First-principles data

r²SCAN gives h-ZrRuP [P-62m] a (s<sub>11</sub> + s<sub>12</sub>) at T = 0 K of 2.95 1/TPa, an elastic compliance constant s<sub>13</sub> at T = 0 K of -1.43 1/TPa and an elastic compliance constant s<sub>33</sub> at T = 0 K of 4.42 1/TPa.
r²SCAN gives orthorhombic Cr<sub>3</sub>AlB<sub>4</sub> [Pmmm] an elastic compliance constant s<sub>11</sub> at T = 0 K of 2.57 1/TPa, an elastic compliance constant s<sub>22</sub> at T = 0 K of 1.99 1/TPa, an elastic compliance constant s<sub>33</sub> at T = 0 K of 2.32 1/TPa, an elastic compliance constant s<sub>12</sub> at T = 0 K of -0.32 1/TPa, an elastic compliance constant s<sub>13</sub> at T = 0 K of -0.42 1/TPa and an elastic compliance constant s<sub>23</sub> at T = 0 K of -0.33 1/TPa.
r²SCAN gives rhombohedral In<sub>6</sub>IrO<sub>12</sub> [R-3] a (s<sub>11</sub> + s<sub>12</sub>) at T = 0 K of 3.86 1/TPa, an elastic compliance constant s<sub>13</sub> at T = 0 K of -1.80 1/TPa and an elastic compliance constant s<sub>33</sub> at T = 0 K of 5.50 1/TPa.
r²SCAN+rVV10 predicts that tetragonal Zn<sub>2</sub>TeSe [P-4m2] has a (s<sub>11</sub> + s<sub>12</sub>) at T = 0 K of 13.6 1/TPa, an elastic compliance constant s<sub>13</sub> at T = 0 K of -7.97 1/TPa and an elastic compliance constant s<sub>33</sub> at T = 0 K of 21.9 1/TPa.
r²SCAN predicts that tetragonal FeCo<sub>3</sub> [P4/mmm] has a (s<sub>11</sub> + s<sub>12</sub>) at T = 0 K of 3.55 1/TPa, an elastic compliance constant s<sub>13</sub> at T = 0 K of -1.90 1/TPa and an elastic compliance constant s<sub>33</sub> at T = 0 K of 5.51 1/TPa.
r²SCAN gives rhombohedral chromium carbodiimide (Cr<sub>2</sub>(CN<sub>2</sub>)<sub>3</sub>) [R-3c] a (s<sub>11</sub> + s<sub>12</sub>) at T = 0 K of 6.47 1/TPa, an elastic compliance constant s<sub>13</sub> at T = 0 K of -1.05 1/TPa and an elastic compliance constant s<sub>33</sub> at T = 0 K of 2.56 1/TPa.